compound, symmetry, theory, minimum spin-conserving direct band gap (HSE06+G0W0) [eV], CBM spin splitting ΔE_CBM (G₀W₀/HSE06) [eV], G₀W₀(HSE06) fundamental gap [eV], valence band edge spin splitting (HSE06+G0W0) [eV]
CuMn(CO₃)₂, #14, G₀W₀@HSE06, 4.68, 0.00, 4.65, 0.00